α-alumina, magnesium substituting for aluminum next to magnesium substituting for aluminum by PBE0 (remark: the host may rearrange around Mg_Al–Mg_Al(+2)) => E<sub>b</sub> (Mg<sub>Al</sub><sup>•</sup> + Mg<sub>Al</sub><sup>•</sup> ⇌ (Mg<sub>Al</sub>-Mg<sub>Al</sub>)<sup>••</sup>, positive if bound) -0.06 eV
alpha-quartz silica (space group P3<sub>2</sub>21), nitrogen substituting for oxygen next to hafnium substituting for silicon by HSE06 => E<sub>b</sub> (Hf<sub>Si</sub><sup>×</sup> + N<sub>O</sub><sup>•</sup> + h⁺ ⇌ (Hf<sub>Si</sub>-N<sub>O</sub>)<sup>••</sup>, positive if bound) 1.59 eV, E<sub>b</sub> (Hf<sub>Si</sub><sup>×</sup> + N<sub>O</sub><sup>•</sup> ⇌ (Hf<sub>Si</sub>-N<sub>O</sub>)<sup>•</sup>, positive if bound) 0.18 eV, E<sub>b</sub> (Hf<sub>Si</sub><sup>×</sup> + N<sub>O</sub><sup>×</sup> ⇌ (Hf<sub>Si</sub>-N<sub>O</sub>)<sup>×</sup>, positive if bound) -0.24 eV, E<sub>b</sub> (Hf<sub>Si</sub><sup>×</sup> + N<sub>O</sub>′ ⇌ (Hf<sub>Si</sub>-N<sub>O</sub>)′, positive if bound) -0.21 eV
2H-MoS2 (space group P63/mmc), Se on S's site next to Ta on Mo's site by r2SCAN => E<sub>b</sub> (Se<sub>S</sub><sup>×</sup> + Ta<sub>Mo</sub>′ ⇌ (Se<sub>S</sub>-Ta<sub>Mo</sub>)′, positive if bound) -0.06 eV
ferroelectric orthorhombic hafnium oxide, zirconium substituting for hafnium next to lanthanum substituting for hafnium by HSE06 (remark: the host may rearrange around La_Hf–Zr_Hf(+2); the host may rearrange around La_Hf(+2)) => E<sub>b</sub> (Fermi level at the host's own trapped hole's level, positive if bound) 0.01 eV